Calculated properties

Compound; Space group; System; experimental value; Functional; Remark; Result
Ag2ZrSe2O6F2; Cmce; O interstitial; -; DFT-HSE06; further charges may be stable; "transition level above valence band (0/-2) 2.52 eV; transition level below conduction band (0/-2) 1.24 eV"
eta-carbide Co2W4C; -; -; -; DFT-r2SCAN; -; "electrons per atom (filled shells, W 5d) 4.9; band centre from the Fermi level (filled shells, W 5d) -3.48 eV; electrons per atom (filled shells, Co 3d) 7.8; band centre from the Fermi level (filled shells, Co 3d) -2.48 eV; electrons per atom (filled shells, C 2p) 3.3; band centre from the Fermi level (filled shells, C 2p) -5.89 eV"
TiCs2S3; Cmcm; -; -; r2SCAN+rVV10; -; calculated band gap 1.5 eV
tricalcium aluminate (Ca3Al2O6); R3c; -; Ca3Al2O6 (β, Pa-3): density 3.04 g/cm³; DFT-r2SCAN; -; "density 3.02 g/cm³; energy above competing phases 40 meV/atom; cohesive energy 6.02 eV/atom"
SrCaPtAu; Amm2; -; -; DFT-r2SCAN; -; states at the Fermi level 0.37 per eV per atom
MoMgKF6; Imma; -; -; r2SCAN+U; -; "electrons per atom (filled shells, K 3p) 6.0; band centre from the valence band top (filled shells, K 3p) -13.09 eV; electrons per atom (filled shells, Mo 4d) 3.8; band centre from the valence band top (filled shells, Mo 4d) -2.70 eV; electrons per atom (filled shells, F 2p) 5.7; band centre from the valence band top (filled shells, F 2p) -4.40 eV"
SrGa2O7B2; R32; -; -; DFT-HSE06; -; "calculated least direct gap 5.75 eV; calculated band gap with spin-orbit coupling 5.71 eV"
RuCo3Sb8; P2/m; -; -; DFT-r2SCAN; -; "interband ε2 (3 eV) 29; interband ε2 (5 eV) 11"
Er2Pt9Ga3; C2/c; -; -; DFT-r2SCAN; -; volume 17 Å³ per atom
C2H6N10S2; P-1; under 6 GPa pressure; -; r2SCAN+D3(BJ); -; calculated band gap 2.0 eV
Ga2ZnCu6; C2/m; -; -; DFT-r2SCAN; -; "elastic constant (C44) 69.7 GPa; elastic constant (C55) 36.3 GPa; elastic constant (C66) 79.9 GPa; elastic constant (C15) 39.7 GPa; elastic constant (C25) -12.1 GPa; elastic constant (C35) -27.6 GPa"
AuPd3Sr2Sb4; P-4m2; -; -; DFT-r2SCAN; -; "nearest neighbours (Pd–Sb) 2.63 Å; nearest neighbours (Au–Sb) 2.76 Å; nearest neighbours (Sr–Sb) 3.53 Å"